WC gives Zr₂Pd₂InP (space group I4̄2d, No. 122) (ε_biax = +2.25% in the (100) plane) a strong-absorption onset (α = 10 μm⁻¹) of 1.136 eV, a power reflection coefficient at 589 nm of 52.47 %, a refractive index n (λ = 589 nm) of 4.576, an imaginary refractive index (589 nm) of 2.723, a refractive index n (λ = 193 nm) of 1.436 and an imaginary refractive index (193 nm) of 2.717.

r2SCAN50 predicts that Cu2C2N2TeSe (space group P3m1) has a strong-absorption onset (α = 10 μm⁻¹) of 5.900 eV, a power reflection coefficient at 589 nm of 10.07 %, a refractive index n (λ = 589 nm) of 1.930, an imaginary refractive index (589 nm) of 0.000, a refractive index n (λ = 193 nm) of 2.792 and an imaginary refractive index (193 nm) of 0.409.

Experimentally, unstrained SnO (P4/nmm) has a refractive index of 2.78 (at 589 nm). DSH gives SnO (space group Pca21) (-1.5% uniaxial strain along [100]) a strong-absorption onset (α = 10 μm⁻¹) of 3.515 eV, a power reflection coefficient at 589 nm of 19.77 %, a refractive index n (λ = 589 nm) of 2.601, an imaginary refractive index (589 nm) of 0.000, a refractive index n (λ = 193 nm) of 1.708 and an imaginary refractive index (193 nm) of 1.304.

mTASK predicts that ScBiSb2S3Te3 (space group Pm) (remark: doubtful) has a strong-absorption onset (α = 10 μm⁻¹) of 1.746 eV.

vdW-DF2 gives Mg₂SnSiN₄ (space group I4̄2m, No. 121) (+1% [001] uniaxial strain) a strong-absorption onset (α = 10 μm⁻¹) of 3.472 eV, a power reflection coefficient at 589 nm of 18.59 %, a refractive index n (λ = 589 nm) of 2.515, an imaginary refractive index (589 nm) of 0.053, a refractive index n (λ = 193 nm) of 2.354 and an imaginary refractive index (193 nm) of 0.960.

mBEEF predicts that copper(I) gallium oxide (CuGaO₂) (space group Pna2₁, No. 33) (ε = -2.4% along [001], all other strain components zero) has a strong-absorption onset (α = 10 μm⁻¹) of 2.303 eV, a power reflection coefficient at 589 nm of 15.52 %, a refractive index n (λ = 589 nm) of 2.198, an imaginary refractive index (589 nm) of 0.424, a refractive index n (λ = 193 nm) of 1.896 and an imaginary refractive index (193 nm) of 0.655.

QSGW gives dilanthanum triselenide (La₂Se₃) (space group P2₁/m, No. 11) a strong-absorption onset (α = 10 μm⁻¹) of 3.191 eV, a power reflection coefficient at 589 nm of 24.74 %, a refractive index n (λ = 589 nm) of 2.979, an imaginary refractive index (589 nm) of 0.024, a refractive index n (λ = 193 nm) of 2.435 and an imaginary refractive index (193 nm) of 2.211.

Experimentally, Xe (solid, Fm-3m) at ambient pressure has a refractive index of 1.49 (at 488 nm, 60 K). QSGW gives xenon (Xe) (space group Im3̄m, No. 229) (at 1 GPa) a strong-absorption onset (α = 10 μm⁻¹) of 10.42 eV, a power reflection coefficient at 589 nm of 4.292 %, a refractive index n (λ = 589 nm) of 1.523, an imaginary refractive index (589 nm) of 0.000, a refractive index n (λ = 193 nm) of 1.630 and an imaginary refractive index (193 nm) of 0.000.

hybrid DFT (HSE06) predicts that barium zirconium oxide (BaZrO₃) (space group I4/mcm, No. 140) (+6.75% [100]/[001] shear strain) has a strong-absorption onset (α = 10 μm⁻¹) of 5.366 eV, a power reflection coefficient at 589 nm of 13.34 %, a refractive index n (λ = 589 nm) of 2.151, an imaginary refractive index (589 nm) of 0.000, a refractive index n (λ = 193 nm) of 2.787 and an imaginary refractive index (193 nm) of 0.602.

When unstrained TiO2 (anatase, I41/amd) is measured, the refractive index is 2.554 (at 589 nm). hybrid DFT (HSE06) predicts that anatase (titanium(IV) oxide) (-0.5% [100] uniaxial strain) has a strong-absorption onset (α = 10 μm⁻¹) of 4.231 eV, a refractive index n (λ = 589 nm) of 2.264, an imaginary refractive index (589 nm) of 0.000, a refractive index n (λ = 193 nm) of 2.227 and an imaginary refractive index (193 nm) of 1.113.

DD-RSH-CAM predicts that octahydridosilsesquioxane (Si₂O₃H₂) has a strong-absorption onset (α = 10 μm⁻¹) of 12.03 eV, a power reflection coefficient at 589 nm of 3.343 %, a refractive index n (λ = 589 nm) of 1.448, an imaginary refractive index (589 nm) of 0.000, a refractive index n (λ = 193 nm) of 1.508 and an imaginary refractive index (193 nm) of 0.000.

evGW@r2SCAN predicts that copper antimony disulphide (CuSbS₂) (space group Pnma, No. 62) (at 3 GPa) has a strong-absorption onset (α = 10 μm⁻¹) of 2.052 eV, a power reflection coefficient at 589 nm of 42.19 %, a refractive index n (λ = 589 nm) of 4.633, an imaginary refractive index (589 nm) of 0.572, a refractive index n (λ = 193 nm) of 1.973 and an imaginary refractive index (193 nm) of 2.154.

hybrid DFT (HSE06) predicts that Rb3SF (space group Pm-3m) has a strong-absorption onset (α = 10 μm⁻¹) of 4.207 eV, a power reflection coefficient at 589 nm of 8.569 %, a refractive index n (λ = 589 nm) of 1.828, an imaginary refractive index (589 nm) of 0.000, a refractive index n (λ = 193 nm) of 1.262 and an imaginary refractive index (193 nm) of 1.124.

GW (G0W0 from HSE06) gives Pb₃CdSe₄ (space group Amm2, No. 38) (at 1 GPa) a strong-absorption onset (α = 10 μm⁻¹) of 1.969 eV, a power reflection coefficient at 589 nm of 45.77 %, a refractive index n (λ = 589 nm) of 5.048, a refractive index n (λ = 193 nm) of 1.165 and an imaginary refractive index (193 nm) of 1.954.

hybrid DFT (HSE06) predicts that Ga₂Al₃P₅ (space group Cm, No. 8) (ε = +1.5% along [100], all other strain components zero) has a strong-absorption onset (α = 10 μm⁻¹) of 3.757 eV, a power reflection coefficient at 589 nm of 25.13 %, a refractive index n (λ = 589 nm) of 3.011, an imaginary refractive index (589 nm) of 0.000, a refractive index n (λ = 193 nm) of 2.223 and an imaginary refractive index (193 nm) of 3.095.

DFT (PBEsol) gives Hg₂Cd₆S₇Se (space group P3m1, No. 156) (using the Pb₂Cd₆S₇Se cell parameters) a strong-absorption onset (α = 10 μm⁻¹) of 2.126 eV, a power reflection coefficient at 589 nm of 23.92 %, a refractive index n (λ = 589 nm) of 2.830, an imaginary refractive index (589 nm) of 0.458, a refractive index n (λ = 193 nm) of 2.103 and an imaginary refractive index (193 nm) of 1.983.

DFT (r2SCAN) gives zinc metagermanate ilmenite ((112̄0) biaxial strain, ε∥ = -2.25%, ε⊥ = 0) a strong-absorption onset (α = 10 μm⁻¹) of 5.071 eV, a power reflection coefficient at 589 nm of 10.81 %, a refractive index n (λ = 589 nm) of 1.980, an imaginary refractive index (589 nm) of 0.000, a refractive index n (λ = 193 nm) of 2.269 and an imaginary refractive index (193 nm) of 0.309.

DFT (r2SCAN) gives AuAlTiSe₄ (space group I4̄, No. 82) a strong-absorption onset (α = 10 μm⁻¹) of 1.562 eV, a power reflection coefficient at 589 nm of 38.22 %, a refractive index n (λ = 589 nm) of 3.469, an imaginary refractive index (589 nm) of 1.577, a refractive index n (λ = 193 nm) of 1.891 and an imaginary refractive index (193 nm) of 1.438.

TASK gives yttrium orthoscandate (YScO₃) (space group Pnma, No. 62) (-3% [001] uniaxial strain) a strong-absorption onset (α = 10 μm⁻¹) of 6.156 eV, a power reflection coefficient at 589 nm of 10.75 %, a refractive index n (λ = 589 nm) of 1.975, an imaginary refractive index (589 nm) of 0.000, a refractive index n (λ = 193 nm) of 2.796 and an imaginary refractive index (193 nm) of 0.387.

HSE06+D3(BJ) gives Ga3AlSe3S (space group P3m1) (at 3 GPa) a strong-absorption onset (α = 10 μm⁻¹) of 3.602 eV, a power reflection coefficient at 589 nm of 22.76 %, a refractive index n (λ = 589 nm) of 2.825, an imaginary refractive index (589 nm) of 0.000, a refractive index n (λ = 193 nm) of 2.518 and an imaginary refractive index (193 nm) of 2.446.

hybrid DFT (HSE06) predicts that Zn₄STe₂Se (space group Pm, No. 6) has a strong-absorption onset (α = 10 μm⁻¹) of 3.556 eV, a power reflection coefficient at 589 nm of 23.55 %, a refractive index n (λ = 589 nm) of 2.884, an imaginary refractive index (589 nm) of 0.056, a refractive index n (λ = 193 nm) of 2.453 and an imaginary refractive index (193 nm) of 2.782.

In the lab, unstrained Ag3PO4 (cubic H2_1, P-43n) shows a refractive index of 1.975 (at 589 nm). DFT (PBEsol) gives body-centered cubic trisilver phosphate (-0.8% [001] uniaxial strain) a strong-absorption onset (α = 10 μm⁻¹) of 3.613 eV, a power reflection coefficient at 589 nm of 15.47 %, a refractive index n (λ = 589 nm) of 2.278, an imaginary refractive index (589 nm) of 0.185, a refractive index n (λ = 193 nm) of 1.824 and an imaginary refractive index (193 nm) of 0.985.

Experimentally, unstrained CdGeP2 (chalcopyrite, I-42d) has a refractive index of 3.15 (at 10600 nm). DD-r2SCANH predicts that cadmium germanium diphosphide chalcopyrite (ε_biax = +1.6% in the (110) plane) has a strong-absorption onset (α = 10 μm⁻¹) of 2.345 eV, a power reflection coefficient at 589 nm of 35.05 %, a refractive index n (λ = 589 nm) of 3.888, an imaginary refractive index (589 nm) of 0.230, a refractive index n (λ = 193 nm) of 1.808 and an imaginary refractive index (193 nm) of 2.584.